First-principles data

DFT-PBEsol run on Pb3SSe2 in P-3m1, +1.5% biaxial strain in the (0001) plane, other dimensions held finished: strain energy E_s = 4.314 meV per atom, mean in-plane normal stress in the tension-positive convention = 1.748 GPa
r²SCAN with HSE06 band edges run on GaO4V in Cmcm, Mg substituting for Ga (remark: further charges may be stable) finished: emission linewidth at 300 K for electron capture by the 0 charge state = 0.69 eV
r²SCAN + SOC run on AgCuHgSe4Si in I-4, n-type conduction (remark: The undoped crystal's own electrons and holes change the coefficient by 10 μV/K or more up to 10¹⁸ per cm³ at 600 K and up to 10¹⁹ at 900 K, and the second set's often at heavier doping and lower temperature too. Those values hang on the gap, and on giving electrons and holes the same relaxation time. r2SCAN usually makes a gap too narrow. HSE06 gives these bands a gap of 0.80 eV) finished: Seebeck coefficient (1e+18 cm⁻³ doping, 600 K) = -121 μV K⁻¹, Seebeck coefficient (1e+19 cm⁻³ doping, 600 K) = -114 μV K⁻¹, Seebeck coefficient (1e+20 cm⁻³ doping, 600 K) = -94 μV K⁻¹
DFT (r2SCAN) run on Ir2ZnZr in P4/mmm finished: occupation n_4d per Zr atom = 3.1, occupied Zr 4d band centre relative to E_F = -3.72 eV, occupation n_5d per Ir atom = 8.2, occupied Ir 5d band centre relative to E_F = -3.06 eV, occupation n_3d per Zn atom = 9.9, occupied Zn 3d band centre relative to E_F = -7.48 eV
DFT (r2SCAN) run on La2Pd3AgGa4 in P-4m2 finished: N(E_F) = 0.63 per eV per atom
DFT (r2SCAN) run on N36NiW17Zn18 in P3m1 finished: formation energy from the elements = -0.35 eV per atom
DFT (r2SCAN) run on VBe12 in I4/mmm finished: modulus of elasticity in shear = 155 GPa, elastic modulus = 334 GPa, transverse contraction ratio = 0.08, ρ_calc = 2.45 g/cm³, bulk modulus (K) = 132 GPa, universal anisotropic index = 0.09; vs lab value: density = 2.39 g/cm³ (298 K)
DFT (r2SCAN) run on CaSc3Pt8 in R3m finished: interband part of Im ε(ω) at a photon energy of 0.5 eV = 83, interband part of Im ε(ω) at a photon energy of 0.75 eV = 33, interband part of Im ε(ω) at a photon energy of 1 eV = 36, interband part of Im ε(ω) at a photon energy of 1.25 eV = 35, interband part of Im ε(ω) at a photon energy of 1.5 eV = 33, interband part of Im ε(ω) at a photon energy of 2 eV = 32
r²SCAN+rVV10 run on Cl4HgPbTl2 in C2/m finished: principal component of the electric field gradient at the thallium site = 4.61 ×10²¹ V/m², principal component of the electric field gradient at the lead site = 8.45 ×10²¹ V/m², lead electric field gradient (EFG) asymmetry parameter = 0.56
r²SCAN+rVV10 with HSE06 band edges run on P4/mmm CoPt(001) on Cm AlGa3N4(010) [wurtzite (11-20)] (remark: this method failed a lab check: a barrier's change between two metals on one substrate) finished: barrier height Φ_Bn = 1.41 eV, barrier height Φ_Bp = 2.32 eV
DFT (r2SCAN) run on HfPd2Au in P4/mmm finished: occupation n_5d per Hf atom = 2.8, occupied Hf 5d band centre relative to E_F = -3.31 eV, occupation n_4d per Pd atom = 9.2, occupied Pd 4d band centre relative to E_F = -3.54 eV, occupation n_5d per Au atom = 9.7, occupied Au 5d band centre relative to E_F = -4.81 eV
DFT (r2SCAN) run on HfPtGe in Pnma finished: C_abs/V of a small sphere in water (400–700 nm) = 11 μm²/μm³, C_abs/V of a small sphere in water (700–1350 nm) = 2.9 μm²/μm³
DFT (r2SCAN) run on Bi7C12La21Mo8 in Fm-3m finished: shortest Mo–C bond length = 2.09 Å, shortest La–C bond length = 2.55 Å, shortest La–Bi bond length = 3.44 Å
GW (G0W0@r²SCAN) run on O4Ru in C2/c finished: calculated electronic band gap = 4.85 eV
r²SCAN+U run on Sr11LaFe6Mo6O36 in P1 finished: electron effective mass = 2.00 m0
DFT (r2SCAN) run on Cl2MgO2Sr2 in I4/mmm finished: principal component of the electric field gradient at the chlorine site = 0.97 ×10²¹ V/m², chlorine electric field gradient (EFG) asymmetry parameter = 0.00, Cl quadrupolar coupling constant C_Q (absolute value) = 1.91 MHz, highest zero-field quadrupole resonance frequency of the Cl nuclei = 0.957 MHz
DFT (r2SCAN) run on Sc4Te7Se in P1 finished: density of states within about 0.4 eV of the Fermi energy = 0.107 states/eV per atom, maximum phonon frequency at Γ (simulation cell) = 247.5 1/cm, enthalpy of mixing ΔH_mix from the C2/m end members ScSe2 and ScTe2 = 19.90 meV per atom
r²SCAN+rVV10 run on KNdS4Si in P2_1, at 300 K finished: cubic anharmonic force as a percentage of the harmonic force at classical thermal displacements = 18, four-phonon scattering as a percentage of all scattering of heat-carrying phonons = 8, percentage of κ_lat carried by phonon coherences = 12
DFT (r2SCAN) run on ClCsF6 in R-3m finished: m_e* (∥ ab) = 2.2 m0, electron effective mass along c = 36 m0
r²SCAN+rVV10 run on AcTe3 in Cmcm finished: transport spin polarisation P_t (negative for minority spin) = 0.00 %, v_F (rms) = 14.90 10⁵ m/s, ħω_p (minimum over directions) = 0.46 eV, ρλ product = 22.3 10⁻¹⁶ Ω m², resistivity times electron mean free path along the axis where the product is smallest = 14.9 10⁻¹⁶ Ω m², plasma frequency along the a axis = 7.03 eV
DFT (r2SCAN) run on Al3Cr in I4/mmm finished: formation energy from the elements = -0.20 eV per atom; vs lab value: Al3Cr (phase not stated): formation enthalpy = -12 kcal/mol (298 K)
r²SCAN+rVV10 run on CuLuRbTe3 in Cmcm finished: formation energy from the elements = -1.04 eV per atom
PBEsol+DMFT run on Ag3Ti2 in P4/nmm, (100)-oriented surface, 6.7 Å film finished: largest long-lived d-shell local moment in the paramagnetic state = 1.528 μB, largest instantaneous d-electron local moment = 2.122 μB
r²SCAN+rVV10 run on S3SbSc in P2_1/m, at 300 K finished: cubic anharmonic force as a percentage of the harmonic force at classical thermal displacements = 18, four-phonon scattering as a percentage of all scattering of heat-carrying phonons = 4, percentage of κ_lat carried by phonon coherences = 4